Simulation summary

- Rb4TeSe [P4/mmm]: vdW-DF-cx cell volume 277.9 Å³, number of formula units Z 1
- WPtCu [P4/nmm]: HISS+SOC cell volume (6 atoms) 84.73 Å³
- K<sub>3</sub>(CO<sub>3</sub>)F [R-3c, #167]: PBE0 cell volume (hexagonal axes) 793.4 Å³, number of formula units Z 6, volume per atom 16.53 Å³
- InNbTe<sub>3</sub> [P-1, #2]: r²SCAN+rVV10 cell volume (20 atoms) 641.6 Å³
- K<sub>5</sub>AuIBr<sub>3</sub> [Cm, #8]: PBEsol cell volume 738.4 Å³, number of formula units Z 2
- PdTi<sub>4</sub>N<sub>3</sub> [P6<sub>3</sub>/mmc, #194]: r2SCAN cell volume 177.4 Å³, number of atoms in the cell 16
- HfVSe<sub>2</sub>Te<sub>2</sub> [P2/m, #10]: rVV10 cell volume (Z = 1) 157.8 Å³, volume per atom 26.30 Å³
- Ta<sub>3</sub>Nb [P4/mmm, #123]: r2SCAN cell volume 72.20 Å³, number of formula units Z 1
- C<sub>5</sub>H<sub>6</sub>S<sub>4</sub> [C2/c, #15]: r²SCAN+rVV10 cell volume 1546 Å³, number of atoms in the cell 120
- In<sub>4</sub>Al<sub>2</sub>PAs<sub>5</sub> [P3m1, #156]: r2SCAN cell volume 312.9 Å³, number of atoms in the cell 12
- W<sub>2</sub>Ga<sub>2</sub>Al<sub>7</sub> [C2/m, #12]: r2SCAN cell volume (Z = 2) 352.2 Å³, volume per atom 16.01 Å³
- SrAgMgF<sub>6</sub> [P4<sub>2</sub>nm, #102]: r2SCAN cell volume 264.4 Å³, number of atoms in the cell 18, volume per atom 14.69 Å³
- CdZn2S3 [I-4m2]: r2SCAN cell volume 256.4 Å³, number of formula units Z 2, volume per atom 21.37 Å³
- cubic BaTiO3 [Pm-3m]: PBE cell volume 65.30 Å³, number of formula units Z 1
- GeBi<sub>2</sub>S<sub>2</sub>Te<sub>2</sub> [Imm2, #44]: r²SCAN+rVV10+SOC cell volume (Z = 2) 419.0 Å³, volume per atom 29.93 Å³
- MgZn<sub>3</sub>SeTe<sub>3</sub> [Pmm2, #25]: r2SCAN cell volume (8 atoms) 223.7 Å³, volume per atom 27.96 Å³
- W4SSe6Te [Cm]: rev-vdW-DF2 cell volume 501.6 Å³, number of atoms in the cell 24
- Ti<sub>2</sub>VAu [Ama2, #40]: r2SCAN cell volume 254.7 Å³, number of formula units Z 4, volume per atom 15.92 Å³
- ordered PbGe<sub>0.5</sub>Si<sub>4.5</sub> [P3m1, #156]: PBEsol cell volume (12 atoms) 274.1 Å³, volume per atom 22.84 Å³
- Hf<sub>2</sub>Ta<sub>3</sub>CN<sub>4</sub> [Cm, #8]: PET-OMat-S (machine-learned potential) cell volume 226.1 Å³, number of atoms in the cell 20
- CsRbAgBi [Amm2, #38]: optB88-vdW cell volume 658.1 Å³, number of atoms in the cell 16, volume per atom 41.13 Å³
- Mg<sub>2</sub>VF<sub>6</sub> [P4<sub>2</sub>/mnm, #136]: r²SCAN+U cell volume (18 atoms) 205.2 Å³
- BaSrPdZn [R3m, #160]: optB86b-vdW cell volume (hexagonal axes) 411.3 Å³, number of atoms in the cell 12
- TiSiO4 [F-43m]: PBEsol cell volume 493.7 Å³, number of formula units Z 4